Computed values

| Compound | Space group | Method | Result |
|---|---|---|---|
| Ge1 N2 Y3 | C2/m, monoclinic | r2SCAN | volume of the unit cell 426.2 Å³; number of formula units Z 4 |
| Cs1 F4 Rb1 | Cmmm, orthorhombic | r2SCAN+SOC | conventional cell volume 238.3 Å³; number of formula units Z 2 |
| Fe1 Ir8 | I4/mmm, tetragonal | PBEsol | volume of the conventional unit cell 247.1 Å³; number of atoms in the cell 18 |
| As2 Au3 H3 La3 P1 | R3, rhombohedral | vdW-DF2 | cell volume (hexagonal axes, 36 atoms) 751.5 Å³; volume per atom 20.88 Å³ |
| Al5 As3 Ga1 P3 | P3m1, trigonal | r2SCAN | volume of the unit cell (Z = 1) 259.8 Å³ |
| Ce1 Eu1 F6 | Amm2, orthorhombic | r2SCAN | volume of the unit cell 212.3 Å³; number of atoms in the cell 16 |
| As1 Se1 Y1 | Pnma, orthorhombic | r2SCAN | cell volume 269.4 Å³; number of atoms in the cell 12 |
| Ga3 Mg3 Pd1 Pt2 | P-62m, hexagonal | r2SCAN+SOC | unit cell volume (9 atoms) 150.8 Å³; volume per atom 16.75 Å³ |
| B1 Ga1 N1 P1 | P-6m2, hexagonal | PBE+D3 | unit-cell volume (4 atoms) 62.24 Å³ |
| ordered K<sub>0.5</sub>Na<sub>0.5</sub>Sr<sub>2</sub>Si<sub>2</sub>PN<sub>6</sub> | P2<sub>1</sub>, monoclinic | PBEsol | unit-cell volume (48 atoms) 650.4 Å³; volume per atom 13.55 Å³ |
| O4 Se1 Te1 | Ima2, orthorhombic | MACE-MPA-0 (machine-learned potential) | unit cell volume (24 atoms) 405.0 Å³ |
| ordered Ba<sub>0.5</sub>Sr<sub>0.5</sub>MgSe<sub>2</sub> | Cm, monoclinic | r2SCAN+rVV10 | volume of the unit cell (16 atoms) 448.8 Å³ |
| KBaBi | F-43m | CAM-B3LYP | unit-cell volume 588.8 Å³; number of formula units Z 4; volume per atom 49.07 Å³ |
| Hf1 Si2 W2 Zr1 | Amm2, orthorhombic | HSE06 | cell volume 201.0 Å³; number of formula units Z 2 |
| FeP4O11 | P-1 | r2SCAN+U | cell volume V 816.0 Å³; number of atoms in the cell 64 |
| Ca6 Li1 Ni3 O12 | P1, triclinic | r2SCAN | volume of the unit cell (Z = 1) 244.9 Å³; volume per atom 11.13 Å³ |
| Co1 Pt2 Zr1 | I4/mmm, tetragonal | r2SCAN | cell volume V (8 atoms) 124.4 Å³; volume per atom 15.55 Å³ |
| rubidium calcium chloride | P4/mbm, tetragonal | HSE06 | cell volume (Z = 2) 307.6 Å³ |
| C2 Ge2 Pb1 Si3 | P3m1, trigonal | PET-MAD-S 1.6 (machine-learned potential) | conventional cell volume (Z = 1) 133.1 Å³ |
| Ba3 Ca3 Ir1 Pt2 | P-62m, hexagonal | r2SCAN | volume of the conventional unit cell 267.4 Å³; number of atoms in the cell 9 |
| B3 Be3 F4 Li1 O9 Sr3 | R3m, rhombohedral | r2SCAN | volume of the unit cell (hexagonal axes, 69 atoms) 786.6 Å³; volume per atom 11.40 Å³ |
| Hf2MnIn | P4/mmm | r2SCAN | volume of the conventional unit cell (Z = 1) 74.04 Å³ |
| LiPdIn2 | Fm-3m | PET-OMAD-S (machine-learned potential) | cell volume 276.5 Å³; number of formula units Z 4 |
| gallium(III) bromide | P2<sub>1</sub>/c, monoclinic | HSE06+D3 | unit cell volume 502.9 Å³; number of atoms in the cell 16 |
| silicon dioxide | C2/c, monoclinic | PBEsol | volume of the unit cell 357.9 Å³; number of atoms in the cell 24 |
| K2TiCl6 | P21/c | r2SCAN | unit-cell volume 475.4 Å³; number of atoms in the cell 18 |
| Au1 Br6 Cs2 Sb1 | P4/mmm, tetragonal | r2SCAN | unit cell volume (10 atoms) 358.7 Å³ |
| Mg1 Ni1 Tb1 | Cmcm, orthorhombic | r2SCAN | unit cell volume (12 atoms) 253.8 Å³ |
| In2 Zr1 | I4<sub>1</sub>/amd, tetragonal | r2SCAN | volume of the conventional unit cell (24 atoms) 531.4 Å³ |
| C2 N2 V1 Zr3 | P-6m2, hexagonal | r2SCAN | cell volume V 91.52 Å³; number of formula units Z 1 |
| C1 Rh2 Ru1 Y1 | P4/mmm, tetragonal | MS1 | unit-cell volume (Z = 1) 71.07 Å³ |
| palladium phosphide sulfide | P2/c, monoclinic | r2SCAN+rVV10 | cell volume (12 atoms) 224.6 Å³ |